First-principles data

| Crystal | Symmetry | Functional | Result |
|---|---|---|---|
| NbLi2Br6 | R-3 | r2SCAN+rVV10 | saturation magnetization 0.050 T |
| Li8CrS6 | P63cm | r²SCAN | saturation magnetization 0.087 T |
| Rb4HgPu3S8 | R-3m | r2SCAN+rVV10 | saturation magnetization 0.37 T; spin polarization ratio at the Fermi level 100 % |
| Cu2EuKF8 | I422 | r2SCAN+U | saturation magnetization 0.56 T |